First-principles data

r²SCAN+rVV10 run on antifluorite Rb2S (Fm-3m) finished: conventional cell volume (12 atoms) = 457.8 Å³
SevenNet-l3i5 (machine-learned potential) run on rhombohedral SnY2N (R-3m) finished: conventional cell volume (hexagonal axes) = 250.7 Å³, number of atoms in the cell = 12
vdW-DF3-opt1 run on triclinic GaAlP2Te4Se4 (P1) (remark: doubtful: it relaxed to a cell whose proportions differ from the given one's by over 8%) finished: conventional cell volume = 339.3 Å³, number of formula units Z = 1
r2SCAN run on orthorhombic GeC2O6 (C222) finished: conventional cell volume = 188.7 Å³, number of formula units Z = 2
r²SCAN+rVV10 run on YMgZn17 (R3m) finished: conventional cell volume (hexagonal axes, Z = 3) = 863.0 Å³
HSE12s run on hexagonal HfBe2 (P6/mmm) finished: conventional cell volume (Z = 1) = 38.90 Å³
PET-OMat-S (machine-learned potential) run on trigonal CrTiSe2 (P-3m1) finished: conventional cell volume (4 atoms) = 71.77 Å³
PET-OMat-S (machine-learned potential) run on chalcopyrite magnesium silicon phosphide finished: conventional cell volume (16 atoms) = 338.9 Å³
MACE-MPA-0 (machine-learned potential) run on rhombohedral ZrTaC2 (R-3m) finished: conventional cell volume (hexagonal axes, 24 atoms) = 289.9 Å³
rVV10 run on Tl3TeBr (C2/m) finished: conventional cell volume (Z = 4) = 738.8 Å³
r2SCAN run on tetragonal SnCdCa2N (P4/mmm) finished: conventional cell volume (5 atoms) = 108.2 Å³
WC run on Na2TiCrO6 (P4/mmm) finished: conventional cell volume = 106.0 Å³, number of atoms in the cell = 10, volume per atom = 10.60 Å³
N12 run on orthorhombic Ag4PdRh (Pmmm) finished: conventional cell volume (6 atoms) = 96.34 Å³
r²SCAN+U run on cubic CrLuF6 (Fm-3m) finished: conventional cell volume (32 atoms) = 524.8 Å³, volume per atom = 16.40 Å³
LDA run on trigonal NiS2 (nickel disulfide) (P-3m1) (remark: doubtful: it relaxed to a cell whose proportions differ from the given one's by over 8%) finished: conventional cell volume (3 atoms) = 41.75 Å³
r2SCAN run on tetragonal Sr3Ge2O7 (I4/mmm) finished: conventional cell volume (Z = 2) = 292.9 Å³
PBEsol+D3(BJ)-ATM run on WMoS2Se2 (P-6m2) finished: conventional cell volume (6 atoms) = 106.0 Å³
PBEsol run on orthorhombic MoHf2N (Immm) finished: conventional cell volume (Z = 2) = 125.7 Å³
PBEsol run on orthorhombic MnOsO4 (Cmmm) finished: conventional cell volume (12 atoms) = 118.1 Å³
PET-OMat-S (machine-learned potential) run on tetragonal CdNi2Pt3 (P4/mmm) finished: conventional cell volume = 87.94 Å³, number of atoms in the cell = 6
PET-OMAD-S (machine-learned potential) run on orthorhombic Ir2SrBa (Pmc2_1) finished: conventional cell volume = 228.2 Å³, number of formula units Z = 2
r2SCAN run on Ga2AlB2As5 (Imm2) finished: conventional cell volume (Z = 2) = 376.9 Å³, volume per atom = 18.84 Å³
PBE run on ZrMn6Al6 (Immm) finished: conventional cell volume (26 atoms) = 364.5 Å³
PBEsol run on LiMn2O3 (C2/c) (remark: not the ground state) finished: conventional cell volume = 443.9 Å³, number of formula units Z = 8